{"compound": "Fe2MnSb", "space_group": "Fm-3m", "method": "r2SCAN", "absorption of a small sphere in water (400 to 700 nm) [μm²/μm³]": 15, "absorption of a small sphere in water (700 to 1350 nm) [μm²/μm³]": 4.9}